First-principles data

Compound & Symmetry & System & Method & Formation energy with Fermi level in mid gap [eV] \\
\hline
AsBaLi & P-6m2 & La(Ba) defect, Δμ at the growth limit of lowest defect ΔHf & r2SCAN+rVV10 with HSE06 band edges & 0.02 \\